First-principles data

Ba<sub>2</sub>AgAuZn (P2<sub>1</sub>/m) was studied in r2SCAN meta-GGA, where its ε″ (interband, 0.5 eV) equals 67, its ε″ (interband, 0.75 eV) equals 47, its ε″ (interband, 1 eV) equals 35, its ε″ (interband, 1.25 eV) equals 25, its ε″ (interband, 1.5 eV) equals 19 and its ε″ (interband, 2 eV) equals 9.9. Within r2SCAN meta-GGA, Ta6CoAl2 (P-62m) is found to have an ε″ (interband, 0.5 eV) of 41, an ε″ (interband, 0.75 eV) of 39, an ε″ (interband, 1 eV) of 33, an ε″ (interband, 1.25 eV) of 31, an ε″ (interband, 1.5 eV) of 31 and an ε″ (interband, 2 eV) of 22. Within r2SCAN meta-GGA, HfMo<sub>7</sub> (Im-3m) is found to have an ε″ (interband, 3 eV) of 22 and an ε″ (interband, 5 eV) of 14. Within r2SCAN meta-GGA, Ag6Au5Ga (C2/m) is found to have an ε″ (interband, 0.5 eV) of 90, an ε″ (interband, 0.75 eV) of 37, an ε″ (interband, 1 eV) of 21, an ε″ (interband, 1.25 eV) of 12, an ε″ (interband, 1.5 eV) of 7.6 and an ε″ (interband, 2 eV) of 3.8. Hf<sub>2</sub>MnCo (Fm-3m) was studied in r2SCAN meta-GGA, where its ε″ (interband, 0.5 eV) equals 46, its ε″ (interband, 0.75 eV) equals 44, its ε″ (interband, 1 eV) equals 39, its ε″ (interband, 1.25 eV) equals 32, its ε″ (interband, 1.5 eV) equals 27 and its ε″ (interband, 2 eV) equals 19. Within r2SCAN meta-GGA, SrZrP<sub>2</sub> (R-3m) is found to have an ε″ (interband, 0.5 eV) of 0.60, an ε″ (interband, 0.75 eV) of 1.2, an ε″ (interband, 1 eV) of 10, an ε″ (interband, 1.25 eV) of 20, an ε″ (interband, 1.5 eV) of 19 and an ε″ (interband, 2 eV) of 13. La<sub>6</sub>AlSi<sub>2</sub> (Immm) was studied in r2SCAN meta-GGA, where its ε″ (interband, 0.5 eV) equals 63, its ε″ (interband, 0.75 eV) equals 45, its ε″ (interband, 1 eV) equals 38, its ε″ (interband, 1.25 eV) equals 36, its ε″ (interband, 1.5 eV) equals 27 and its ε″ (interband, 2 eV) equals 21. CuTaNbTe<sub>4</sub> (Pm) was studied in r2SCAN meta-GGA, where its ε″ (interband, 0.5 eV) equals 24, its ε″ (interband, 0.75 eV) equals 20, its ε″ (interband, 1 eV) equals 19, its ε″ (interband, 1.25 eV) equals 11, its ε″ (interband, 1.5 eV) equals 7.1 and its ε″ (interband, 2 eV) equals 7.1. Hf<sub>4</sub>MoIn<sub>3</sub> (P4/mmm) was studied in r2SCAN meta-GGA, where its ε″ (interband, 0.5 eV) equals 41, its ε″ (interband, 0.75 eV) equals 31, its ε″ (interband, 1 eV) equals 34, its ε″ (interband, 1.25 eV) equals 28, its ε″ (interband, 1.5 eV) equals 28 and its ε″ (interband, 2 eV) equals 26. SrCa<sub>2</sub>F (Fd-3m) was studied in r2SCAN+rVV10, where its ε″ (interband, 3 eV) equals 2.3 and its ε″ (interband, 5 eV) equals 1.7. Within r2SCAN meta-GGA, CaZn10In (Pmmm) is found to have an ε″ (interband, 3 eV) of 12 and an ε″ (interband, 5 eV) of 2.8. LaSc<sub>5</sub>In<sub>4</sub> (P4/mmm) was studied in r2SCAN meta-GGA, where its ε″ (interband, 0.5 eV) equals 58, its ε″ (interband, 0.75 eV) equals 49, its ε″ (interband, 1 eV) equals 39, its ε″ (interband, 1.25 eV) equals 31, its ε″ (interband, 1.5 eV) equals 26 and its ε″ (interband, 2 eV) equals 21. La<sub>3</sub>Ge<sub>4</sub> (Cmcm) was studied in r2SCAN meta-GGA, where its ε″ (interband, 3 eV) equals 15 and its ε″ (interband, 5 eV) equals 8.8. Within r2SCAN meta-GGA, Sc10C3Sb4 (I4/mmm) is found to have an ε″ (interband, 0.5 eV) of 45, an ε″ (interband, 0.75 eV) of 19, an ε″ (interband, 1 eV) of 26, an ε″ (interband, 1.25 eV) of 19, an ε″ (interband, 1.5 eV) of 12 and an ε″ (interband, 2 eV) of 6.7. Within r2SCAN meta-GGA, Pd<sub>2</sub>Pt<sub>5</sub>Cu<sub>2</sub> (C2/m) is found to have an ε″ (interband, 0.5 eV) of 182, an ε″ (interband, 0.75 eV) of 101, an ε″ (interband, 1 eV) of 63, an ε″ (interband, 1.25 eV) of 42, an ε″ (interband, 1.5 eV) of 33 and an ε″ (interband, 2 eV) of 21. Within r2SCAN meta-GGA, W<sub>5</sub>Mo<sub>7</sub> (C2/m) is found to have an ε″ (interband, 3 eV) of 25 and an ε″ (interband, 5 eV) of 26. Within r2SCAN meta-GGA, Y<sub>5</sub>Pd<sub>4</sub>Si<sub>6</sub> (Immm) is found to have an ε″ (interband, 3 eV) of 13 and an ε″ (interband, 5 eV) of 8.9. YPtSi (P-6m2) was studied in r2SCAN meta-GGA, where its ε″ (interband, 0.5 eV) equals 5.8, its ε″ (interband, 0.75 eV) equals 24, its ε″ (interband, 1 eV) equals 29, its ε″ (interband, 1.25 eV) equals 22, its ε″ (interband, 1.5 eV) equals 17 and its ε″ (interband, 2 eV) equals 10. Within r2SCAN+rVV10, GaTh<sub>5</sub>Se<sub>4</sub> (I4/m) is found to have an ε″ (interband, 0.5 eV) of 84, an ε″ (interband, 0.75 eV) of 47, an ε″ (interband, 1 eV) of 22, an ε″ (interband, 1.25 eV) of 14, an ε″ (interband, 1.5 eV) of 12 and an ε″ (interband, 2 eV) of 8.6. HfTi<sub>2</sub>Ru (Immm) was studied in r2SCAN meta-GGA, where its ε″ (interband, 0.5 eV) equals 48, its ε″ (interband, 0.75 eV) equals 33, its ε″ (interband, 1 eV) equals 26, its ε″ (interband, 1.25 eV) equals 28, its ε″ (interband, 1.5 eV) equals 28 and its ε″ (interband, 2 eV) equals 27. Hf<sub>2</sub>Ru<sub>5</sub>GeB<sub>2</sub> (P4/mbm) was studied in r2SCAN meta-GGA, where its ε″ (interband, 3 eV) equals 20 and its ε″ (interband, 5 eV) equals 13. GeVS2 (P63/mmc) was studied in r2SCAN meta-GGA, where its ε″ (interband, 0.5 eV) equals 43, its ε″ (interband, 0.75 eV) equals 14, its ε″ (interband, 1 eV) equals 17, its ε″ (interband, 1.25 eV) equals 9.8, its ε″ (interband, 1.5 eV) equals 12 and its ε″ (interband, 2 eV) equals 17. Within r2SCAN meta-GGA, CuV<sub>4</sub>S<sub>8</sub> (F-43m) is found to have an ε″ (interband, 0.5 eV) of 7.4, an ε″ (interband, 0.75 eV) of 15, an ε″ (interband, 1 eV) of 7.6, an ε″ (interband, 1.25 eV) of 15, an ε″ (interband, 1.5 eV) of 12 and an ε″ (interband, 2 eV) of 11. Within r2SCAN meta-GGA, YAu<sub>5</sub> (Cm) is found to have an ε″ (interband, 0.5 eV) of 137, an ε″ (interband, 0.75 eV) of 49, an ε″ (interband, 1 eV) of 22, an ε″ (interband, 1.25 eV) of 17, an ε″ (interband, 1.5 eV) of 20 and an ε″ (interband, 2 eV) of 17.